PBEsol gives Ba2AgMg [#38] a V/N of 37.9 Å^3/atom.
r2SCAN gives La8Pt2Se2TeS3 [#12] a V/N of 28.2 Å^3/atom.
r2SCAN+U gives the random-alloy phase of In2V0.625Ti0.375O5 [#33] a V/N of 11.8 Å^3/atom.
r2SCAN+rVV10 gives AmO2(H2AsO4)2·H2O [#15] a V/N of 10.3 Å^3/atom.